Simulation summary

Crystal; Space group; Method; Remark; Result
triclinic Fe9Ti7O24; P1; r2SCAN+U shifted to the HSE06 gap; -; "long-wavelength limit of the optical refractive index n∞ 2.37; optical dielectric constant 5.62; refractive index at 589 nm 2.28; static electronic birefringence 0.171; Δn(589 nm) 0.243; energy at which direct absorption first reaches 1 per micrometre 1.65 eV"
orthorhombic La3Au2Si3; Cmcm; r2SCAN; -; "nearest-neighbour Si–Si distance 2.35 Å; Au–Si nearest-neighbor distance 2.53 Å; La–Si nearest-neighbor distance 3.10 Å; La–Au nearest-neighbor distance 3.16 Å"
VMo2Cr6; C2/m; r2SCAN; -; "average Bader volume per V atom 11.1 Å3; average Bader volume per Mo atom 17.3 Å3; average Bader volume per Cr atom 12.7 Å3"
RbCa2Nb3O10; P4/mmm; r2SCAN; "has imaginary modes; without LO-TO splitting"; maximum zone-center phonon frequency (no LO-TO splitting) 938 cm⁻¹